First-principles data

Q: What does r2SCAN+rVV10 give for wurtzite-stannite Ag2HgGeS4?
A: The total spin moment is 0.00 μB/formula unit.

Task: estimate the r²SCAN result for MoZn4In8Sn3P16 (P-4m2) (remark: the magnetic order is undecided).
Answer: magnetic moment per formula unit 2.00 μB

Task: estimate the r²SCAN result for NaBiTi2O6 (I4mm).
Answer: total magnetic moment 0.00 μB per formula unit

Task: estimate the PBEsol result for Heusler-type Mn3Si (remark: doubtful).
Answer: total spin moment per formula unit 1.08 μB